First-principles data

[r2SCAN meta-GGA] CsSrRhO3 in C2/m: volume of the conventional unit cell = 433.7 Å³, number of formula units Z = 4, volume per atom = 18.07 Å³
[r2SCAN+D3(BJ)] S in P4_2/mnm (remark: doubtful): cell volume V = 90.51 Å³, number of atoms in the cell = 4